r2SCAN+U run on BaMnFeF7 (C2/c, #15) finished: cell volume V = 1081 Å³, number of formula units Z = 8, volume per atom = 13.51 Å³
DFT-HSE06 run on Cd3SbCl3 (Pm, #6) finished: cell volume V = 251.4 Å³, number of atoms in the cell = 7
MACE-MPA-0 (machine-learned potential) run on BaSrScBiO6 (R3, #146) finished: conventional cell volume (hexagonal axes, 30 atoms) = 445.1 Å³
DFT-r2SCAN run on KLaNiN2 (P2/m, #10) finished: volume of the conventional unit cell (40 atoms) = 790.4 Å³
DFT-r2SCAN run on Nb2VC2 (C2/m, #12) finished: volume of the unit cell = 242.8 Å³, number of formula units Z = 4
r2SCAN+rVV10 run on BaPdPtBi2 (P21/m) finished: unit cell volume (10 atoms) = 260.0 Å³, volume per atom = 26.00 Å³
DFT-PBE run on ordered Mg0.5Cd0.5Se (R3m, #160) finished: unit cell volume (hexagonal axes) = 339.9 Å³, number of atoms in the cell = 12
PET-OMAD-S (machine-learned potential) run on lead thiosilicate (Ama2, #40) finished: volume of the conventional unit cell (28 atoms) = 668.8 Å³
HSE06+D3 run on Pb15ZnO16 (Cm, #8) finished: unit cell volume (Z = 2) = 1176 Å³, volume per atom = 18.38 Å³
DFT-PBEsol run on WAl (Fd-3m, #227) finished: conventional cell volume = 238.7 Å³, number of formula units Z = 8, volume per atom = 14.92 Å³
HISS run on Ge4SnS3Se2 (Imm2, #44) (remark: doubtful: it relaxed to a cell whose proportions differ from the given one's by over 8%) finished: unit cell volume = 460.0 Å³, number of formula units Z = 2
DFT (LDA) run on Ga3AlN4 (Cm) finished: cell volume = 175.4 Å³, number of atoms in the cell = 16
AM05 run on Ba3Y (Fm-3m, #225) finished: unit cell volume = 783.5 Å³, number of formula units Z = 4
MS-PBEl run on CaMgRh2C2 (Fmmm, #69) finished: unit cell volume (48 atoms) = 724.1 Å³
r2SCAN+D3(BJ) run on Hf2ZrSSe5 (Cm) finished: volume of the unit cell = 448.4 Å³, number of formula units Z = 2
DFT-PBEsol run on Co3CuAl2 (P4mm, #99) finished: unit-cell volume (6 atoms) = 68.20 Å³
mBEEF run on ScTiW4 (F-43m) finished: unit cell volume (Z = 4) = 414.2 Å³, volume per atom = 17.26 Å³
PET-OMAD-S+D3(BJ) (machine-learned potential) run on Sc2Te2ClI (P3m1, #156) finished: conventional cell volume = 162.9 Å³, number of formula units Z = 1, volume per atom = 27.16 Å³
revPBE+D3 run on rock-salt BaO (Fm-3m) finished: cell volume V = 170.2 Å³, number of atoms in the cell = 8
mBEEF run on Bi2OTe2 (Cmc2_1, #36) finished: unit cell volume (20 atoms) = 603.7 Å³, volume per atom = 30.18 Å³
DFT-PBEsol run on TiNb3 (Fm-3m, #225) finished: unit cell volume (Z = 4) = 275.3 Å³
r2SCAN+D4 run on AgBaLaTeO6 (F-43m, #216) finished: unit cell volume = 578.5 Å³, number of formula units Z = 4
PET-MAD-S 1.6+D3(BJ) (machine-learned potential) run on GeSiO4 (Cmmm) finished: cell volume V = 101.7 Å³, number of formula units Z = 2, volume per atom = 8.473 Å³
DFT-PBE run on Sc3InN4 (R-3m) finished: conventional cell volume (hexagonal axes, 24 atoms) = 285.8 Å³